Experiment gives unstrained SnSe2 (CdI2 type (C6), P-3m1) a band gap of 1.0 eV (indirect). When CdI2-type SnSe2 (uniaxial strain ε = +2.25% along [1-100]) is calculated with optB88-vdW, the computed band gap is 0.45 eV.

When Ba3Cu3Sc3InO12 in I222, no. 23 is calculated with HSE06, the computed band gap is 3.03 eV.

When LaTi(BO3)2 in P-1 is calculated with r²SCAN+U, the computed band gap is 1.96 eV.

We ran HSE06+D3(BJ) on SbS2 in C2/m, no. 12 and found that its computed band gap is 1.08 eV.

We ran HSE06 on Y2Sc2Sn2N in I4/mmm and found that its computed band gap is 0.00 eV.

We ran HSE06 on ordered Na0.5Li0.5GaCl4 in I-4m2, no. 119 and found that its computed band gap is 5.68 eV.

We ran HSE06 on RbCoAlCl6 in C2, no. 5 and found that its computed band gap is 4.36 eV.

When BaCuScSeS2 in Cmcm, no. 63 is calculated with HSE06, the computed band gap is 1.61 eV.

When BeZnGe2As4 in I-4, no. 82 (uniaxial strain ε = -0.5% along [110]) is calculated with MN12-SX, the computed band gap is 0.98 eV.

When C12H4Cl4S4 in P2_1/c, no. 14 is calculated with HSE06, the computed band gap is 3.16 eV.

When RbNa2Sc(PO4)2 in P-3m1 is calculated with G0W0 with spin-orbit coupling, the computed band gap is 7.97 eV.

Experiment gives unstrained CdSe (zincblende, F-43m) a band gap of 1.7 eV (300 K). We ran HSE06 on zinc-blende CdSe in F-43m, no. 216 (uniaxial strain ε = +1.5% along [111]) and found that its computed band gap is 1.44 eV.

We ran HSEsol on ordered Ga0.8Al0.2P0.2As0.8 in R3m, no. 160 ((0001) biaxial strain, ε = -1.5%) and found that its computed band gap is 1.63 eV.

When Cd2Mg5O7 in R3m is calculated with PBEsol, the computed band gap is 0.35 eV.

When LaAuGa2 in R-3m, no. 166 ((0001) biaxial strain, ε = -3%) is calculated with r²SCAN, the computed band gap is 0.00 eV.

When CsFeP2O7 in P21/c is calculated with HSE06, the computed band gap is 3.95 eV.

When Sr3Cu3(PO4)4 in C2/c, no. 15 is calculated with HSE06, the computed band gap is 3.57 eV.

When ordered Ba1.5Sr0.5MgSi2O7 in Cm, no. 8 is calculated with r²SCAN, the computed band gap is 5.22 eV.

In experiments on unstrained TiCo (Pm-3m), the band gap is 0 eV (a metal, no gap). When B2 TiCo (+4.5% shear deformation between [001] and [110]) is calculated with LDA, the computed band gap is 0.00 eV.

We ran HSE06 on apatite Ca5(PO4)3F and found that its computed band gap is 7.48 eV.

We ran HSE06 on C28H36O2S4Si2 in P-1, no. 2 and found that its computed band gap is 0.67 eV.

When Mg2MoSe3 in P-1, no. 2 is calculated with r²SCAN+rVV10, the computed band gap is 1.50 eV.

When Li6AtBr5 in C2/m, no. 12 is calculated with HSE06, the computed band gap is 4.95 eV.

When CdZn2SeTe2 in P2 (+2.4% uniaxial strain along [010]) is calculated with SCAN+rVV10, the computed band gap is 0.44 eV.